| Crystal | Symmetry | System | Functional | Remark | Mobility of holes in the photodiode [cm²/(V s)] |
|---|---|---|---|---|---|
| PdTeI2 | #2 | wavelength: 850, thickness: 800, diameter: 10, bias: 2.8, gap: HSE06, bands: hse06, hole mobility: 4.9 | a device simulation on DFT inputs | with an input set by hand | 4.9 |